Calculated properties

1. C15 Mg$_{2}$Nd: r²SCAN unscreened plasma energy of the conduction electrons 3.45 eV, position of the lowest plasmon resonance 11.04 eV, localised surface plasmon Q factor (−ε$_{1}$/ε$_{2}$) for 633 nm light 0.45, percentage of solar radiation absorbed by an opaque slab 36 %, visible light transmittance of a 10 nm film 31 %, avg. Im ε$_{inter}$ for λ from 800 to 2500 nm 46
2. triclinic ZnLiI$_{3}$ (P$\bar{1}$): r2SCAN+rVV10 shifted to the HSE06 gap long-wavelength limit of the optical refractive index n$_{∞}$ 1.95, high-frequency dielectric constant 3.81, refractive index at 589 nm 2.01, long-wavelength birefringence 0.057, double refraction for 589 nm light 0.065, Abbe's number 23
3. Ca2FeSbO6 (I4/m): r2SCAN+U EFG V$_{zz}$ (Ca) -3.97 ×10²¹ V/m², asymmetry parameter of the electric field gradient at Ca 0.00, abs(C$_{Q}$) for Ca 3.92 MHz, highest ν$_{NQR}$(Ca) 0.840 MHz, EFG V$_{zz}$ (Fe) 0.22 ×10²¹ V/m², asymmetry parameter of the electric field gradient at Fe 0.00
4. MgIr2O4 (Fd-3m): r²SCAN magnetization M 0.0 μB per atom
5. cubic PtAl$_{3}$ (Pm$\bar{3}$m): HSE06 D(E) averaged from about 0.2 eV below to about 0.2 eV above E$_{F}$ 0.357 states/eV per atom, average v$_{F}$ 8.028 10⁵ m/s
6. spinel-type potassium cadmium cyanide: rVV10 C33 22.8 GPa, C44 1.7 GPa, C66 1.7 GPa
7. (001) CrB-type YGe surface: r²SCAN surface energy 1.1 J/m2
8. RhCu4Zn5 (P4/mmm): r²SCAN (remark: metallic, and in good metals electrons carry most of the heat) B/G 2.91, longitudinal sound velocity v$_{L}$ 4.83 km/s, shear wave velocity 2.35 km/s, mean sound speed 2.64 km/s, T$_{D}$ 337 K, minimum lattice thermal conductivity 0.98 W/m-K
9. monoclinic ordered LiTa$_{1.5}$Nb$_{1.5}$O$_{8}$ (C2): r2SCAN+D3(BJ) (remark: doubtful: it includes the strain energy of another functional's geometry) LiTa$_{3}$O$_{8}$–LiNb$_{3}$O$_{8}$ mixing energy (C2/c endmembers as reference) 0.419 meV atom⁻¹
10. trigonal Ga$_{2}$Fe$_{2}$O$_{5}$ (P$\bar{3}$m1): rVV10 frequency of the lowest Γ-point optical mode (negative values denote imaginary frequencies) 65.95 cm⁻¹
11. orthorhombic ScCuNa$_{2}$F$_{7}$ (Pnma): r2SCAN+U energy above the hull (EAH) 10 meV atom⁻¹, ρ 3.47 g cm⁻³
12. orthorhombic InPd$_{5}$Ca$_{6}$ (Immm): r²SCAN interband imaginary permittivity ε″ at 3 eV 4.3, interband imaginary permittivity ε″ at 5 eV 4.5
13. monoclinic NpTl$_{3}$S$_{3}$ (P2$_{1}$/m): r2SCAN+rVV10 average volume per atom 29 Å3/atom
14. Mn2Hf3S8 (C2/m): r²SCAN cohesive energy with SOC 5.24 eV atom⁻¹
15. tetragonal Al$_{10}$NiLa$_{2}$ (I4/mmm): r²SCAN C$_{11}$ 143 GPa, C$_{12}$ 37.0 GPa, C$_{13}$ 54.2 GPa, C$_{33}$ 162 GPa, C$_{44}$ 52.9 GPa, C$_{66}$ 50.6 GPa
16. Hf3C2O (Immm), start: r²SCAN: G0W0@r2SCAN excited-electron lifetime at 2 eV from one-shot GW 9.5 fs, electron λ$_{inel}$ (2 eV, G₀W₀) 5.8 nm, inelastic lifetime τ of 2 eV holes in the G0W0 approximation 13.4 fs, inelastic mean free path (IMFP) of 2 eV holes from G₀W₀ 7.2 nm, electron λ$_{inel}$ (5 eV, G₀W₀) 0.9 nm
17. orthorhombic CoNbB (Pnma): r²SCAN resistivity–mean free path product along the worst axis 14.0 ×10⁻¹⁶ Ω m², degree of spin polarization of the current -14 %
18. orthorhombic Ti$_{3}$Ba$_{2}$O$_{8}$ (Pmmn): an optimally tuned hybrid (PBE-based, with a spin-orbit correction) excess of the minimum direct energy gap over E$_{g}$ as predicted by the optimally tuned hybrid 0.12 eV
19. AgCuHgSnSe4 (I-4): HSE06 calculated band gap E$_{g}$ 0.3 eV
20. AgZn2AlTe4 (I-42m): HSE06 calculated smallest direct gap 2.08 eV, calculated band-gap energy (incl. SOC) 1.83 eV, calculated direct band gap with SOC 1.83 eV
21. rhombohedral CoBO$_{3}$ (R$\bar{3}$c): r2SCAN+U magnetization M 0.0 μB per atom
22. tetragonal ZnPd$_{2}$Ti$_{3}$ (P4mm): r²SCAN unscreened plasma energy of the conduction electrons 3.43 eV, lowest bare plasma energy over all polarisations 2.77 eV, position of the lowest plasmon resonance 12.57 eV, percentage of solar radiation absorbed by an opaque slab 41 %, visible light transmittance of a 10 nm film 21 %, hyperbolic window width 0.00 eV
23. tetragonal CdSiN$_{2}$ (I$\bar{4}$2d), at 15 GPa: r²SCAN average volume per atom 11 Å3/atom
24. monoclinic SnKPS$_{4}$ (P2$_{1}$/c): r²SCAN EFG V$_{zz}$ (K) 0.95 ×10²¹ V/m², asymmetry parameter of the electric field gradient at K 0.51, abs(C$_{Q}$) for K 1.39 MHz, highest ν$_{NQR}$(K) 0.725 MHz, EFG V$_{zz}$ (Sn) -7.92 ×10²¹ V/m², asymmetry parameter of the electric field gradient at Sn 0.23
25. hexagonal Al$_{3}$Cu$_{3}$Ni$_{2}$ (P$\bar{6}$2m): EAM (force field) frequency of the lowest Γ-point optical mode (negative values denote imaginary frequencies) 56.13 cm⁻¹
26. rhombohedral CaVC$_{2}$O$_{6}$ (R$\bar{3}$): r2SCAN+U one-dimensional r.m.s. amplitude of vibration of calcium atoms at 0 K 0.049 Å, one-dimensional r.m.s. amplitude of vibration of vanadium atoms at 0 K 0.041 Å, one-dimensional r.m.s. amplitude of vibration of carbon atoms at 0 K 0.051 Å, one-dimensional r.m.s. amplitude of vibration of oxygen atoms at 0 K 0.060 Å
27. double perovskite Sr2AlTaO6 (Fm-3m): r²SCAN one-dimensional r.m.s. amplitude of vibration of strontium atoms at 298 K 0.077 Å, one-dimensional r.m.s. amplitude of vibration of aluminum atoms at 298 K 0.056 Å, one-dimensional r.m.s. amplitude of vibration of tantalum atoms at 298 K 0.049 Å, one-dimensional r.m.s. amplitude of vibration of oxygen atoms at 298 K 0.082 Å
28. MgPd5P (P4/mmm): r²SCAN axial thermal expansivity (1/a)(da/dT) at 300 K 11.5 ppm/K, α$_{b}$ (300 K) 11.5 ppm/K, α$_{c}$(300 K) 11.7 ppm/K
29. amorphous silicon strontium titanium oxide (Si$_{0.5}$Sr$_{0.3}$Ti$_{0.2}$O$_{1.7}$): r2SCAN+rVV10 (remark: a learned potential made the glass) mass density 3.312 g cm⁻³, Young's modulus of elasticity 65.383 GPa, mean coordination of the cations 5.077, average bond length 2.075 Å, energy of formation -3.167 eV atom⁻¹
30. (001) monoclinic TaFeSr$_{2}$O$_{6}$ surface (P2$_{1}$/c), 2 O termination above FeTa, from the bulk band edges: r2SCAN+U surface electron affinity (EA) 3.7 eV
31. rhombohedral InCdAsS (R3m), under uniaxial strain of +0.75% in the [0001] direction: PBEsol strain energy 0.222 meV atom⁻¹, uniaxial tensile stress (negative in compression) 0.586 GPa
32. cubic IrTl$_{2}$NaF$_{6}$ (Fm$\bar{3}$m): r²SCAN average electron effective mass 0.56 m_0